Compound & Symmetry & Method & Thermal expansion at 300 K (a) [ppm/K] & Thermal expansion at 300 K (b) [ppm/K] & Thermal expansion at 300 K (c) [ppm/K] \\
\hline
LaAl4 & I4/mmm, No. 139 & r2SCAN & 22.0 & 22.0 & -0.7 \\
BaMgGe & P4/nmm & r2SCAN & 17.4 & 17.4 & 14.3 \\
InAlN2 & Pmc2_1, No. 26 & r2SCAN & 4.0 & 4.2 & 2.8 \\
Ba4Sn3O10 & I4/mmm, No. 139 & r2SCAN & 8.7 & 8.7 & 10.8 \\